First-principles data

* strontium niobium oxynitride (space group I4cm): r²SCAN net moment per formula unit 0.00 μB
* Au1 Na3 O1 (space group Pm-3m): r²SCAN+rVV10 magnetic moment 0.00 μB per formula unit
* AlB2-type chromium diboride: HSE06 (remark: other calculations of this phase find no net moment) total spin moment 2.32 μB per formula unit
* lithium fluoroborate (space group I4_1/a): r²SCAN magnetic moment per formula unit 0.00 μB
* Ni1 Sc1 Y1 (space group Fmmm): PBE total magnetic moment per formula unit 0.00 μB
* SrCaRu2O6 (space group I-42m): SCAN total spin moment 0.26 μB per formula unit
* Ba1 N2 O4 Sr1 Ta2 (space group Pmma): r²SCAN+rVV10 net moment 0.00 μB/formula unit
* Dy3PbC (space group Pm-3m): r²SCAN+rVV10 (remark: 4f moments left out) magnetic moment 0.00 μB/formula unit
* O4 Ru1 Ti1 (space group Cmmm): r²SCAN (remark: other calculations of this phase find no net moment) total magnetic moment per formula unit 1.98 μB
* Co1 Fe2 Ni2 Pt1 (space group P4mm): PBEsol (remark: another spin order may be lower) magnetic moment per formula unit 8.58 μB
* trimanganese silicide (space group Pmm2): r²SCAN net magnetic moment 0.00 μB per formula unit
* cubic caesium niobate: r²SCAN+rVV10 total magnetic moment per formula unit 0.00 μB